Simulation summary

AlCoIrTa [No. 160]; PBEsol+DMFT; largest lasting moment of a d shell in the paramagnet 1.601 μB; largest instantaneous moment of a d shell 1.886 μB